r2SCAN+rVV10 gives a SiTeS(100) slab (space group P21/c) a surface electron affinity Eea calculated with a semilocal XC functional of 3.60 eV and an E_vac − E_VBM (semilocal DFT) of 5.75 eV.
r2SCAN+rVV10 predicts that a LiTlBa2Mg4W2O24P4(100) slab (space group C2/m) has a surface electron affinity Eea calculated with a semilocal XC functional of 3.56 eV and an E_vac − E_VBM (semilocal DFT) of 6.39 eV.
r2SCAN+rVV10 predicts that a Ba(ClO3)2·H2O(110) slab (space group C2/c) (remark: about 0.3 eV more on a face of like energy) has a surface electron affinity Eea calculated with a semilocal XC functional of 1.59 eV and an E_vac − E_VBM (semilocal DFT) of 7.34 eV.
r2SCAN+rVV10 gives a silver niobium oxide(001) slab (space group Cmcm) (remark: about 0.4 eV more on a face of like energy; a learned potential puts a cut that couldn't be used 0.21 J/m² lower; the crystal distorts in a learned potential) a surface electron affinity Eea calculated with a semilocal XC functional of 4.36 eV and an E_vac − E_VBM (semilocal DFT) of 5.70 eV.